orthorhombic La3SbO7 (space group Cmcm) | HSE06 hybrid DFT | total magnetic moment 0.00 μB/formula unit
monoclinic SrV(PO4)2 (space group C2/m) | r²SCAN+U | total magnetic moment 0.00 μB/formula unit
orthorhombic CdCoCu4O6 (space group Pmm2) | DFT (PBEsol) (remark: not the ground state) | total magnetic moment 2.61 μB/formula unit
orthorhombic Sr4MnTiO8 (space group Cmmm) | r²SCAN+U | total magnetic moment 0.00 μB/formula unit
tetragonal SrLaTiO4 (space group I4mm) | SCAN | total magnetic moment 0.00 μB/formula unit
trigonal TlLuS2 (space group P-3m1) | r²SCAN+rVV10 | total magnetic moment 0.00 μB/formula unit
trigonal Ag5Au5Ga2Al33N35 (space group P3m1) | r2SCAN meta-GGA | total magnetic moment 0.00 μB/formula unit
anti-PbCl2-type rubidium telluride | r²SCAN+rVV10 | total magnetic moment 0.00 μB/formula unit